Calculated properties

Calculations on an InSi3 gate on a-Al2O3 with r2SCAN with HSE06 band edges (remark: a learned potential made the glass; doubtful) yield a barrier height ΦBp of 4.243 eV.